We ran r²SCAN on tantalum cobalt arsenide (TaCoAs) (space group Pnma) and found that its magnetic moment is 0.26 μ_B/atom.

When LaBiO2 (space group Cccm) is calculated with r2SCAN+rVV10, the magnetic moment is 0.00 μ_B/atom.

We ran r2SCAN+rVV10 on Sc2TeS2 (space group Immm) and found that its magnetic moment is 0.00 μ_B/atom.

We ran r²SCAN on PdGeSe (space group P213) and found that its magnetic moment is 0.00 μ_B/atom.